Simulation summary

Formula & Space group & Method & Result \\
\hline
CoAsTe & Pbca & r2SCAN & As NQCC (absolute value) 154 MHz; position of the highest-frequency peak in the arsenic NQR spectrum 77.3 MHz; Te-site V$_{zz}$ 17.3 ×10²¹ V/m²; tellurium electric field gradient (EFG) asymmetry parameter 0.45 \\
Ba$_{2}$CoRhGa$_{6}$ intermetallic & R-3m & r2SCAN & Ga NQCC (absolute value) 47.8 MHz; position of the highest-frequency peak in the gallium NQR spectrum 24.1 MHz \\
tantalum aluminum germanide TaAlGe & F222 & r2SCAN & Ge NQCC (absolute value) 41.6 MHz; position of the highest-frequency peak in the germanium NQR spectrum 6.86 MHz \\
lithium ruthenium hydride Li$_{4}$RuH$_{6}$ & R-3c & r2SCAN & H NQCC (absolute value) 0.064 MHz; position of the highest-frequency peak in the hydrogen NQR spectrum 0.050 MHz \\